DFT results

We ran HSE06 on CsLiBeCl4 in #11 and found that its calculated least direct gap is 6.83 eV and its calculated band gap with spin-orbit coupling is 6.83 eV.
We ran r2SCAN on NdMgNi4 in #216 and found that its site moments without 4f moments (Nd) is -0.04 μB and its site moments without 4f moments (Ni) is 0.22 μB.
We ran HSE06 on YZr4O9 in #1 and found that its calculated least direct gap is 1.06 eV.
When Y3Fe8Al in R3m is calculated with r2SCAN (remark: metallic, and in good metals electrons carry most of the heat), the bulk over shear modulus is 1.99, the longitudinal sound speed is 4.99 km/s, the transverse sound speed is 2.74 km/s, the mean sound speed is 3.05 km/s, the Debye temperature is 361 K and the minimum lattice thermal conductivity is 0.92 W/(m K).
When K2YbCl4 in #139 is calculated with r2SCAN, the density is 2.913 g/cm³, the mean distance to the nearest neighbour is 2.773 Å, the lattice constant a is 5.307 Å, the lattice constant c is 15.91 Å and the mean distance from the K site to its 9 nearest neighbours is 3.557 Å.
When In2SnSb in R3m is calculated with vdW-DF-cx, the density of states within about 0.2 eV of the Fermi level is 0.459 states/eV per atom and the mean Fermi velocity is 7.832 10⁵ m/s.
We ran r2SCAN on Zn2Ge3O8 in #12 and found that its lattice constant a is 9.810 Å, its lattice constant b is 5.703 Å, its lattice constant c is 4.937 Å, its density is 5.851 g/cm³, its mean distance to the nearest neighbour is 1.891 Å and its β of the conventional cell is 101.6 °. As measured, Zn2Ge3O8 (ordered spinel, P4332) has a density of 5.72 g/cm³ (X-ray density).
When Al3Si in #221 is calculated with r2SCAN, the density is 2.95 g/cm³, the energy above competing phases is 155 meV/atom, the cohesive energy is 3.71 eV/atom and the states at Fermi level is 0.36 per eV per atom.